Crystal  Symmetry  Functional  Calculated band gap [eV]
K2(H6TeO6)(NO3)2·2H2O  P21/c  HSE06  5.30